Calculated properties

SrZrP2O8 (P-1), N substituting for O (NO), 2i position, fractional coordinates 0.19, 0.42, 0.97 by r²SCAN with HSE06 band edges => ZPL (e⁻ capture at q = 0) 3.95 eV, Franck–Condon shift for electron capture at charge 0 1.41 eV, mean phonon energy ħω for electron capture at q = 0 72 meV, lower-bound estimate of the Huang–Rhys parameter S for electron trapping in charge state 0 19.6, luminescence peak if a centre of charge 0 captures an electron radiatively 2.54 eV
BaP10 (Cmc2_1) by r²SCAN (remark: signs depend on the cell's orientation) => r33^el -1.26 pm/V, r42^el 0.69 pm/V, r13^el -0.39 pm/V, r23^el 0.95 pm/V, r51^el -0.38 pm/V
MoTaO4 (I4_1md) by r²SCAN+U and HSE06 (remark: signs depend on the cell's orientation) => piezoelectric stress coefficient e15 0.69 C/m², piezoelectric stress coefficient e31 0.09 C/m², piezoelectric stress coefficient e33 -2.25 C/m²
In3AgP2Te2 (P-4m2), antisite In on the Ag sublattice (InAg), in the growth limit that most favours this defect by r²SCAN+rVV10 with HSE06 band edges (remark: further charges may be stable) => E_f(q = +2, EF = E_VBM) -0.21 eV, E_f(q = 0, EF = E_VBM) 1.14 eV
PtPd6Ni2 (C2/m) by r²SCAN => Ni 3d projected DOS at the Fermi level (states/eV per Ni atom) 0.79, Pd 4d projected DOS at the Fermi level (states/eV per Pd atom) 0.78, Pt 5d projected DOS at the Fermi level (states/eV per Pt atom) 1.12
Heusler SnTiPd2(111) slab by r²SCAN => E_surf 1.36 J m⁻²
Zn2Sn2Sb3P (C2) by HSE06 + SOC => electrical conductivity divided by relaxation time (undoped, third-best conducting axis, 300 K) 1.3e-05 ×10¹⁸ per Ω m s, electrical conductivity divided by relaxation time (undoped, third-best conducting axis, 600 K) 0.0095 ×10¹⁸ per Ω m s, electrical conductivity divided by relaxation time (undoped, third-best conducting axis, 900 K) 0.12 ×10¹⁸ per Ω m s
Sc3O (P6_3/mcm) by r²SCAN => rigidity modulus 55.0 GPa, Young's modulus E 136 GPa, Poisson's ratio ν 0.24, density 3.42 g cm⁻³, inverse volume compressibility 86.6 GPa, elastic anisotropy index Aᵁ 0.23